Simulation summary

compound & symmetry & case & functional & remark & result \\
\hline
Co7ZnN2 & Fm-3m, #225 & - & r2SCAN & - & formation energy from the elements 0.01 eV per atom \\
Sc3P2S & P-3m1, #164 & - & r2SCAN & - & minimum scandium–phosphorus bond distance d_min 2.59 Å; minimum scandium–sulfur bond distance d_min 2.69 Å \\
rhombohedral PdCoO2 (0001)/monoclinic As2Te3 (100) interface & - & - & r²SCAN+rVV10 with HSE06 band edges & this method failed a lab check: a barrier's change between two metals on one substrate & ΦBn 0.36 eV; ΦBp 0.31 eV \\
CaAc2TlN & P4/mmm, #123 & - & r²SCAN+rVV10 & - & actinium 6d occupation number per atom 1.9; EF-referenced center of mass of the occupied Ac 6d partial DOS -1.90 eV; actinium 5f occupation number per atom 0.3; EF-referenced center of mass of the occupied Ac 5f partial DOS -2.18 eV; thallium 6s occupation number per atom 1.3; EF-referenced center of mass of the occupied Tl 6s partial DOS -6.31 eV \\
Nb3Ir2In3 & P-62m, #189 & - & r2SCAN & - & mean ε2 over 800–2500 nm (interband only, no Drude term) 48 \\
LaHgO2Cl & P2_1/m, #11 & - & r2SCAN & - & mean Bader atomic volume of lanthanum 19.3 Å³; mean Bader atomic volume of mercury 21.7 Å³; mean Bader atomic volume of oxygen 13.8 Å³; mean Bader atomic volume of chlorine 29.1 Å³ \\
Lu3RuO7 & Amm2, #38 & for T = 600 K & r2SCAN & - & frequency below which phonons contribute 50% of κL in 100 nm grains 61 cm-1; frequency below which phonons contribute 90% of κL in 100 nm grains 366 cm-1 \\
HgC3NH4Cl2 & P-1, #2 & - & r²SCAN+rVV10 & - & modulus of rigidity (G) 6.3 GPa; elastic modulus (E) 16.6 GPa; Poisson's ratio ν 0.31; density 3.63 g cm⁻³; incompressibility K 13.7 GPa; universal anisotropy index (5G_V/GR + KV/KR − 6) 2.8 \\
manganese phosphorus trisulfide & R-3, #148 & for T = 300 K & r²SCAN+rVV10 & - & median velocity of phonons carrying heat along the worst-conducting direction 1.9 km/s; median lifetime of the phonons responsible for heat conduction along the hardest heat-flow direction 67 ps \\
BaAlGaTe4 & P-42m & - & r2SCAN & - & lowest ω_opt(Γ) (< 0 if imaginary) 31.26 cm-1; one-third of the trace of the high-frequency dielectric tensor 6.579; long-wavelength index of refraction (isotropic average) 2.565 \\
In4AlGaN6 & Pm, #6 & - & HSE06 & - & shortest bond length from N to its first coordination sphere 1.904 Å; maximum first-shell bond length around nitrogen 2.182 Å \\
Ba2Pb3O8 & C2/m, #12 & - & r2SCAN & - & volume per atom 17.8 Å³ per atom \\